Calculated properties

Cs2AgAlAs2 in P42/m was studied in r2SCAN+rVV10, where its magnetic moment equals 0.00 μB per formula unit.
Within r2SCAN+rVV10, rhombohedral BaF<sub>2</sub>Ge<sub>2</sub>Te<sub>2</sub> in R3m, #160 is found to have a magnetic moment of 0.00 μB per formula unit.
SrInGaTe4 in I222 was studied in HSE06, where its magnetic moment equals 0.00 μB per formula unit.
monoclinic SeTeW in C2/m, #12 was studied in r2SCAN+D4, where its magnetic moment equals 0.00 μB per formula unit.